Compound & Symmetry & Method & Remark & Result \\
\hline
lead tellurite & R3m, rhombohedral & r2SCANh & - & unit cell volume (hexagonal axes, Z = 3) 298.4 Å³ \\
Al$_8$Nb & I4/mmm, tetragonal & optPBE-vdW & - & unit cell volume 299.5 Å³; number of formula units Z 2 \\
α-ZrSi & Pnma & PET-OMAD-S (machine-learned potential) & - & unit cell volume 138.3 Å³; number of atoms in the cell 8; volume per atom 17.29 Å³ \\
ordered Cd$_{0.5}$Zn$_{0.5}$Te & R3m, rhombohedral & DFT-PBEsol & - & unit cell volume (hexagonal axes) 369.0 Å³; number of atoms in the cell 12; volume per atom 30.75 Å³ \\
TaTiN2 & P-6m2 & PET-OMAD-S (machine-learned potential) & - & unit cell volume 40.32 Å³; number of formula units Z 1; volume per atom 10.08 Å³ \\
ZnCaP & C2/m, monoclinic & SCAN & - & unit cell volume (Z = 4) 251.0 Å³ \\
Mg5PdCu4 & P4/mmm & DFT-r2SCAN & - & unit cell volume (Z = 1) 153.2 Å³ \\
Cu$_3$Mn$_3$AsP$_2$ & P$\bar{6}$2m, hexagonal & DFT-r2SCAN & - & unit cell volume (9 atoms) 127.2 Å³ \\
Th3Ge2 & P4/mbm & DFT-r2SCAN & - & unit cell volume 266.2 Å³; number of formula units Z 2 \\
Pb$_3$Mg$_4$Na$_4$ & I$\bar{4}$m2, tetragonal & DFT-r2SCAN & - & unit cell volume 570.9 Å³; number of formula units Z 2 \\
Cu$_3$Pt$_2$ & P4$_2$/m, tetragonal & DFT-PBEsol & - & unit cell volume (Z = 2) 129.0 Å³; volume per atom 12.90 Å³ \\
Pd$_4$Tb$_8$Ba$_3$LiO$_{20}$ & P1, triclinic & DFT-r2SCAN & - & unit cell volume 500.0 Å³; number of atoms in the cell 36 \\
Bi2S3 & P21/m & PET-OMat-S+D3(BJ) (machine-learned potential) & - & unit cell volume 272.2 Å³; number of formula units Z 2 \\
Ir5Au & P4/mmm & DFT-r2SCAN & - & unit cell volume 88.93 Å³; number of formula units Z 1 \\
MoAs & I41md & CHGNet 0.3.0 (machine-learned potential) & - & unit cell volume (8 atoms) 132.3 Å³ \\
rubidium tetrachloropalladate & P4/mmm, tetragonal & HSEsol & - & unit cell volume 223.7 Å³; number of formula units Z 1 \\
ordered SrZr$_{0.5}$Ti$_{0.5}$O$_3$ & I4/m, tetragonal & MACE-MPA-0 (machine-learned potential) & - & unit cell volume (20 atoms) 266.3 Å³; volume per atom 13.32 Å³ \\
CuRbO & I4/mmm, tetragonal & PW91 & - & unit cell volume 545.8 Å³; number of atoms in the cell 24 \\
ordered Y$_2$Ge$_{0.25}$Si$_{0.75}$Se & R$\bar{3}$m, rhombohedral & DFT-r2SCAN & - & unit cell volume (hexagonal axes) 1199 Å³; number of atoms in the cell 48 \\
Ag2InGaS4 & I-4 & DFT-r2SCAN & - & unit cell volume 368.6 Å³; number of formula units Z 2; volume per atom 23.04 Å³ \\
Hg$_4$KAs$_3$ & P4/mmm, tetragonal & SevenNet-l3i5 (machine-learned potential) & doubtful: it relaxed to a cell whose proportions differ from the given one's by over 8% & unit cell volume (Z = 1) 210.8 Å³; volume per atom 26.35 Å³ \\
CoNi3 & I4/mmm & DFT-PBEsol & - & unit cell volume 82.97 Å³; number of atoms in the cell 8; volume per atom 10.37 Å³ \\
NbP$_4$ & C2/c, monoclinic & DFT-r2SCAN & - & unit cell volume (Z = 4) 347.1 Å³ \\
orthorhombic MgSiN2 & Pna21 & r2SCAN+D4 & - & unit cell volume 168.3 Å³; number of formula units Z 4; volume per atom 10.52 Å³ \\